PBEsol gives ZrS2 [Fm-3m] a cell volume (Z = 4) of 237.2 Å³ and a volume per atom of 19.76 Å³. r2SCAN gives Cu5 Pd5 Sr2 [Pmmm] a cell volume of 204.2 Å³ and a number of formula units Z of 1. LDA predicts that wurtzite GaN has a cell volume of 44.79 Å³ and a number of formula units Z of 2. r2SCAN gives Ni2 Sc1 Ti1 [P4/mmm] a cell volume (4 atoms) of 58.28 Å³. PET-MAD-S 1.6 (machine-learned potential) gives brannerite CdV$_{2}$O$_{6}$ a cell volume (Z = 2) of 213.8 Å³. r2SCAN+rVV10 gives Cs1 Pa1 S3 [Pm$\bar{3}$m] a cell volume of 146.1 Å³ and a number of formula units Z of 1. PET-OMat-S+D3(BJ) (machine-learned potential) predicts that ordered Ga$_{2}$Si$_{0.5}$Ge$_{0.5}$Te [I$\bar{4}$] has a cell volume of 418.8 Å³ and a number of atoms in the cell of 16. PBEsol gives Lu1 Tb1 Te2 [R$\bar{3}$m] a cell volume (hexagonal axes) of 331.2 Å³ and a number of atoms in the cell of 12. r2SCAN predicts that Ir8 N6 Re12 Sc9 [P312] has a cell volume of 490.7 Å³ and a number of atoms in the cell of 35. r2SCAN+rVV10 predicts that cubic BSb has a cell volume (Z = 4) of 143.7 Å³. PBEsol predicts that Lu1 O3 Y1 [P3m1] has a cell volume (Z = 1) of 64.25 Å³ and a volume per atom of 12.85 Å³. HSE06 gives Ge1 Ru4 Ti1 Zn2 [P4/mmm] a cell volume of 108.0 Å³ and a number of formula units Z of 1. MACE-MPA-0 (machine-learned potential) gives Ni1 Pt1 W2 [P4/mmm] a cell volume of 58.17 Å³ and a number of atoms in the cell of 4. r2SCAN gives Al1 S4 Ta1 [I4$_{1}$md] a cell volume (Z = 4) of 475.9 Å³. r2SCAN+rVV10 predicts that Ga4 Ni1 Ti5 [P4/mmm] has a cell volume of 148.3 Å³, a number of formula units Z of 1 and a volume per atom of 14.83 Å³. PBEsol gives Au5 Cu1 [P4/mmm] a cell volume of 96.42 Å³, a number of atoms in the cell of 6 and a volume per atom of 16.07 Å³.